Sc4IrZn in F-43m by DFT (r2SCAN) => Sc 3d partial density of states at the Fermi level per eV per Sc atom 1.03, Ir 5d partial density of states at the Fermi level per eV per Ir atom 0.13, Zn 3d partial density of states at the Fermi level per eV per Zn atom 0.016
Ru2NbTa6 in #12 by DFT (r2SCAN) => Ta 5d partial density of states at the Fermi level per eV per Ta atom 0.53, Nb 4d partial density of states at the Fermi level per eV per Nb atom 0.75, Ru 4d partial density of states at the Fermi level per eV per Ru atom 0.32
AlCu2TeSe2 in #36 by DFT (r2SCAN) => Cu 3d partial density of states at the Fermi level per eV per Cu atom 0.59, Al 3p partial density of states at the Fermi level per eV per Al atom 0.060, Te 5s partial density of states at the Fermi level per eV per Te atom 0.009, Te 5p partial density of states at the Fermi level per eV per Te atom 0.52, Se 4p partial density of states at the Fermi level per eV per Se atom 0.63
Pd6IrBa12 in #148 by DFT (r2SCAN) => Ba 5d partial density of states at the Fermi level per eV per Ba atom 0.74, Ir 5d partial density of states at the Fermi level per eV per Ir atom 0.17, Pd 4d partial density of states at the Fermi level per eV per Pd atom 0.061
SnRu6La12 in #204 by DFT (r2SCAN) => La 5d partial density of states at the Fermi level per eV per La atom 0.81, La 4f partial density of states at the Fermi level per eV per La atom 0.088, Ru 4d partial density of states at the Fermi level per eV per Ru atom 0.62, Sn 5s partial density of states at the Fermi level per eV per Sn atom 0.039, Sn 5p partial density of states at the Fermi level per eV per Sn atom 0.59
AgDySb2 in #129 by DFT (r2SCAN) => Dy 5d partial density of states at the Fermi level per eV per Dy atom 0.22, Ag 4d partial density of states at the Fermi level per eV per Ag atom 0.058, Sb 5s partial density of states at the Fermi level per eV per Sb atom 0.027, Sb 5p partial density of states at the Fermi level per eV per Sb atom 0.37
AgPd2Ba in #166 by DFT (r2SCAN) => Ba 5d partial density of states at the Fermi level per eV per Ba atom 0.29, Pd 4d partial density of states at the Fermi level per eV per Pd atom 0.17, Ag 4d partial density of states at the Fermi level per eV per Ag atom 0.048
Ca2Au3 in P4/mbm by DFT (r2SCAN) => Ca 3d partial density of states at the Fermi level per eV per Ca atom 0.28, Au 5d partial density of states at the Fermi level per eV per Au atom 0.036